1. Mo2Ga5 [P4/mbm]: r²SCAN imaginary part of the interband dielectric function at 3 eV 16, imaginary part of the interband dielectric function at 5 eV 16
2. tetragonal LaRhPdGa2 [No. 119]: r²SCAN imaginary part of the interband dielectric function at 3 eV 8.8, imaginary part of the interband dielectric function at 5 eV 8.3
3. ZrTiTe [Pnma]: r²SCAN imaginary part of the interband dielectric function at 0.5 eV 79, imaginary part of the interband dielectric function at 0.75 eV 54, imaginary part of the interband dielectric function at 1 eV 39, imaginary part of the interband dielectric function at 1.25 eV 32, imaginary part of the interband dielectric function at 1.5 eV 26, imaginary part of the interband dielectric function at 2 eV 21
4. rhombohedral Sc4MgRu2Ga [No. 166]: r²SCAN imaginary part of the interband dielectric function at 3 eV 14, imaginary part of the interband dielectric function at 5 eV 7.9
5. rhombohedral LaHfZn17 [No. 160]: r²SCAN imaginary part of the interband dielectric function at 0.5 eV 65, imaginary part of the interband dielectric function at 0.75 eV 63, imaginary part of the interband dielectric function at 1 eV 46, imaginary part of the interband dielectric function at 1.25 eV 34, imaginary part of the interband dielectric function at 1.5 eV 36, imaginary part of the interband dielectric function at 2 eV 32
6. tetragonal Cs2In3 [No. 139]: r²SCAN imaginary part of the interband dielectric function at 3 eV 10, imaginary part of the interband dielectric function at 5 eV 2.8
7. tetragonal YAg6Ga2 [No. 123]: r²SCAN imaginary part of the interband dielectric function at 3 eV 7.5, imaginary part of the interband dielectric function at 5 eV 5.5
8. hexagonal Mg5Ga [No. 187]: r²SCAN imaginary part of the interband dielectric function at 0.5 eV 140, imaginary part of the interband dielectric function at 0.75 eV 114, imaginary part of the interband dielectric function at 1 eV 69, imaginary part of the interband dielectric function at 1.25 eV 50, imaginary part of the interband dielectric function at 1.5 eV 30, imaginary part of the interband dielectric function at 2 eV 12